Simulation summary

Within r2SCAN+rVV10, CsPb₂HgBr₈ in P1̄ is found to have a total spin magnetic moment with spin-orbit coupling of 0.20 μB per formula unit.